{"formula": "MgZr4Co2In4", "sg": "P2/m", "xc": "r2SCAN", "shear modulus [GPa]": 49.0, "Young's modulus [GPa]": 124, "Poisson ratio": 0.27, "density [g/cm³]": 7.17, "hydrostatic bulk modulus [GPa]": 89.7, "universal anisotropy index": 0.30}
{"formula": "Ba3Cu2O5", "sg": "Immm", "xc": "r2SCAN", "shear modulus [GPa]": 46.5, "Young's modulus [GPa]": 120, "Poisson ratio": 0.29, "density [g/cm³]": 6.33, "hydrostatic bulk modulus [GPa]": 97.1, "universal anisotropy index": 0.11}
{"formula": "Ru2ZrSn", "sg": "P4/mmm", "xc": "r2SCAN", "shear modulus [GPa]": 100, "Young's modulus [GPa]": 258, "Poisson ratio": 0.29, "density [g/cm³]": 10.3, "hydrostatic bulk modulus [GPa]": 204, "universal anisotropy index": 0.11}
{"formula": "Ti4MnIr3", "sg": "I4/mmm", "xc": "r2SCAN", "shear modulus [GPa]": 70.3, "Young's modulus [GPa]": 191, "Poisson ratio": 0.36, "density [g/cm³]": 11.8, "hydrostatic bulk modulus [GPa]": 221, "universal anisotropy index": 1.8}
{"formula": "NiPdSi2", "sg": "Pmc2_1", "xc": "r2SCAN+rVV10", "shear modulus [GPa]": 79, "Young's modulus [GPa]": 206}
{"formula": "Mn6CrO7", "sg": "P-4m2", "xc": "r2SCAN+U", "shear modulus [GPa]": 27, "Young's modulus [GPa]": 74}
{"formula": "Mn3VS6", "sg": "R3", "xc": "r2SCAN", "shear modulus [GPa]": 37.5, "Young's modulus [GPa]": 98.8, "Poisson ratio": 0.32, "density [g/cm³]": 3.80, "hydrostatic bulk modulus [GPa]": 89.8, "universal anisotropy index": 0.06}
{"formula": "Yb2Zn3Ge3", "sg": "C2/m", "xc": "r2SCAN", "shear modulus [GPa]": 49.9, "Young's modulus [GPa]": 122, "Poisson ratio": 0.22, "density [g/cm³]": 8.23, "hydrostatic bulk modulus [GPa]": 71.8, "universal anisotropy index": 0.19}
{"formula": "Gd3Mg2Si3O11N", "sg": "F222", "xc": "r2SCAN", "shear modulus [GPa]": 91, "Young's modulus [GPa]": 230}
{"formula": "C14H10Br2Cu2N4", "sg": "C2/c", "xc": "r2SCAN+rVV10", "shear modulus [GPa]": 6.7, "Young's modulus [GPa]": 17.1, "Poisson ratio": 0.27, "density [g/cm³]": 2.28, "hydrostatic bulk modulus [GPa]": 9.0, "universal anisotropy index": 3.2}
{"formula": "Fe4Co4C", "sg": "I4/mmm", "xc": "r2SCAN", "shear modulus [GPa]": 67, "Young's modulus [GPa]": 178}
{"formula": "CaIrF6", "sg": "R-3", "xc": "r2SCAN", "shear modulus [GPa]": 12.4, "Young's modulus [GPa]": 29.0, "Poisson ratio": 0.17, "density [g/cm³]": 4.81, "hydrostatic bulk modulus [GPa]": 11.8, "universal anisotropy index": 7.5}
{"formula": "FePd3Pt2", "sg": "Cmmm", "xc": "r2SCAN", "shear modulus [GPa]": 75.6, "Young's modulus [GPa]": 203, "Poisson ratio": 0.34, "density [g/cm³]": 14.5, "hydrostatic bulk modulus [GPa]": 214, "universal anisotropy index": 0.86}
{"formula": "PbMgO3", "sg": "R3c", "xc": "r2SCAN", "shear modulus [GPa]": 73, "Young's modulus [GPa]": 186}
{"formula": "LaYO2Se", "sg": "P2_1/m", "xc": "r2SCAN", "shear modulus [GPa]": 35.4, "Young's modulus [GPa]": 93.0, "Poisson ratio": 0.31, "density [g/cm³]": 5.53, "hydrostatic bulk modulus [GPa]": 81.4, "universal anisotropy index": 2.1}
{"formula": "3R-molybdenum(IV) selenide", "xc": "r2SCAN+rVV10", "shear modulus [GPa]": 34.0, "Young's modulus [GPa]": 83.0, "Poisson ratio": 0.22, "density [g/cm³]": 6.81, "hydrostatic bulk modulus [GPa]": 37.1, "universal anisotropy index": 4.2, "experiment": "MoSe2 (P63/mmc): bulk modulus 45.7 GPa; MoSe2 (hexagonal, P63/mmc): density 6.9 g/cm³ (298 K)"}
{"formula": "Ba2Mg2CuP3", "sg": "P63/mmc", "xc": "r2SCAN+rVV10", "shear modulus [GPa]": 41, "Young's modulus [GPa]": 100}
{"formula": "LaBiCu2O2S2", "sg": "P4mm", "xc": "r2SCAN", "shear modulus [GPa]": 36.3, "Young's modulus [GPa]": 95.8, "Poisson ratio": 0.32, "density [g/cm³]": 7.18, "hydrostatic bulk modulus [GPa]": 86.6, "universal anisotropy index": 0.56}
{"formula": "C10H10N2O8S2Zn", "sg": "P-1", "xc": "r2SCAN+rVV10", "shear modulus [GPa]": 10.1, "Young's modulus [GPa]": 26.4, "Poisson ratio": 0.30, "density [g/cm³]": 2.10, "hydrostatic bulk modulus [GPa]": 19.1, "universal anisotropy index": 3.0}
{"formula": "Au3Sn2Bi2", "sg": "C2/m", "xc": "r2SCAN+rVV10", "shear modulus [GPa]": 19.2, "Young's modulus [GPa]": 52.8, "Poisson ratio": 0.37, "density [g/cm³]": 11.6, "hydrostatic bulk modulus [GPa]": 67.2, "universal anisotropy index": 0.48}
{"formula": "YFe4Ge2", "sg": "Pnnm", "xc": "r2SCAN", "shear modulus [GPa]": 66, "Young's modulus [GPa]": 166}
{"formula": "PdCrTaO6", "sg": "P4_2nm", "xc": "r2SCAN+U", "shear modulus [GPa]": 101, "Young's modulus [GPa]": 266, "Poisson ratio": 0.31, "density [g/cm³]": 7.44, "hydrostatic bulk modulus [GPa]": 232, "universal anisotropy index": 2.4}
{"formula": "La3N2", "sg": "P-3m1", "xc": "r2SCAN+rVV10", "shear modulus [GPa]": 17.6, "Young's modulus [GPa]": 48.3, "Poisson ratio": 0.37, "density [g/cm³]": 6.42, "hydrostatic bulk modulus [GPa]": 61.2}
{"formula": "KNiSbO4", "sg": "Cm", "xc": "r2SCAN+U", "shear modulus [GPa]": 37, "Young's modulus [GPa]": 95}
{"formula": "μ-Nb6Fe7", "xc": "r2SCAN", "shear modulus [GPa]": 91, "Young's modulus [GPa]": 233}
{"formula": "BaMoF6", "sg": "P-1", "xc": "r2SCAN+U", "shear modulus [GPa]": 25.4, "Young's modulus [GPa]": 63.8, "Poisson ratio": 0.25, "density [g/cm³]": 4.96, "hydrostatic bulk modulus [GPa]": 42.7, "universal anisotropy index": 0.76}
{"formula": "HfTa3C2As2", "sg": "P3m1", "xc": "r2SCAN", "shear modulus [GPa]": 140, "Young's modulus [GPa]": 346, "Poisson ratio": 0.24, "density [g/cm³]": 12.8, "hydrostatic bulk modulus [GPa]": 219, "universal anisotropy index": 0.27}
{"formula": "Zn4TeO7", "sg": "F-43m", "xc": "r2SCAN", "shear modulus [GPa]": 35, "Young's modulus [GPa]": 98}
{"formula": "Be2GeSiN4", "sg": "I-4", "xc": "r2SCAN", "shear modulus [GPa]": 170, "Young's modulus [GPa]": 407}
{"formula": "Pt8In2As", "sg": "P4/mmm", "xc": "r2SCAN", "shear modulus [GPa]": 67.3, "Young's modulus [GPa]": 183, "Poisson ratio": 0.36, "density [g/cm³]": 17.2, "hydrostatic bulk modulus [GPa]": 213, "universal anisotropy index": 0.35}
{"formula": "ScIn3S6", "sg": "P2_1/m", "xc": "r2SCAN", "shear modulus [GPa]": 27.1, "Young's modulus [GPa]": 72.1, "Poisson ratio": 0.33, "density [g/cm³]": 4.60, "hydrostatic bulk modulus [GPa]": 68.4, "universal anisotropy index": 1.1}
{"formula": "Ba3Cr2NbO9", "sg": "P-3m1", "xc": "r2SCAN+U", "shear modulus [GPa]": 107, "Young's modulus [GPa]": 266, "Poisson ratio": 0.24, "density [g/cm³]": 6.55, "hydrostatic bulk modulus [GPa]": 172, "universal anisotropy index": 0.13}